compound  symmetry  system  functional  remark  result
NbNi4Cu  F-43m, #216  -  r2SCAN  -  11 component of the elastic stiffness tensor in Voigt notation 335 GPa; 12 component of the elastic stiffness tensor in Voigt notation 167 GPa; 44 component of the elastic stiffness tensor in Voigt notation 120 GPa
ZnTi(SO4)3  R3c, #161  -  r2SCAN  -  electron Fröhlich parameter αe 6.82; Fröhlich polaron coupling constant for holes 14.0; ⟨ħω_LO⟩ 79 meV
Fe2CuAl3  P4/mmm, #123  uniaxial ε_[110] = +1.5%, ε⊥ = 0  r2SCAN  doubtful: the cells may be in different spin or electronic states, so their differences needn't come from the stated change; without LO-TO splitting  highest optical phonon frequency at Γ 371 cm⁻¹
CsVH2Br8  P-1, #2  -  r2SCAN+rVV10  -  EFG Vzz (Cs) -2.59 ×10²¹ V/m²; electric field gradient asymmetry η at the cesium nucleus 0.38; unsigned quadrupole coupling constant (QCC) of Cs 0.214 MHz; highest NQR transition frequency for Cs 0.045 MHz; EFG Vzz (V) 1.99 ×10²¹ V/m²; electric field gradient asymmetry η at the vanadium nucleus 0.75
InGa4Bi  P6/mmm, #191  -  r2SCAN  -  DOS at the Fermi level (SOC included) 0.42 per eV per atom
Rh2InSn3  Fmm2, #42  -  HSE06  -  average DOS within approximately ±0.2 eV of the Fermi level 0.374 states/eV per atom
RbPCl4  C2/m, #12  -  r2SCAN+rVV10  -  first-neighbor distance r(P–Cl) 2.05 Å; first-neighbor distance r(Rb–Cl) 3.17 Å
ScAsTe  -  (010) slab, ca. 8 Å thick, in the ordered crystal's own setting  r2SCAN  -  calculated min. direct gap 0.448 eV
Hf8Zr3  R-3m  -  r2SCAN  -  resistivity–mean free path product along the worst axis 9.63 ×10⁻¹⁶ Ω m²
C4H2CoN2O5S  P21  -  r2SCAN+rVV10  -  modulus of elasticity in shear 16.8 GPa; elastic modulus 43.6 GPa; Poisson's ratio 0.30; volumetric mass density 2.56 g cm⁻³; incompressibility K 30.2 GPa; universal elastic anisotropy (AU) 1.8
Nb2IrPt5  I4/mmm, #139  uniaxial ε_[100] = -3%, ε⊥ = 0  PBEsol  -  lowest optical-branch frequency at the BZ center (negative for an imaginary mode) 72.93 cm⁻¹
Cs2H2Te  C2/c, #15  -  r2SCAN+rVV10  -  E_form -0.77 eV per atom
inverse spinel Zn2SnO4  Imma, #74  O_i defect  r2SCAN with HSE06 band edges  -  300 K emission peak width (FWHM) for capture of a CBM electron by the +1 charge state 0.67 eV
Rb2O2H2SeCl4  Cmc21, #36  -  r2SCAN  signs depend on the cell's orientation  EO coefficient r51 5.39 pm/V; EO coefficient r42 3.91 pm/V; EO coefficient r33 -1.10 pm/V; EO coefficient r23 -0.29 pm/V; EO coefficient r13 0.09 pm/V
Rb3Er3PuS8  R-3m, #166  -  r2SCAN+rVV10  -  valence-band effective DOS at 300 K 7.4e+19 cm^-3; energy separation to the next valence band of the same spin 0.00 eV; absolute VBM↑–VBM↓ separation 0.44 eV
RbVOCl4  C2, #5  at the lattice parameters of RbVOBr4  HSE06+D3(BJ)  -  calculated min. direct gap 2.730 eV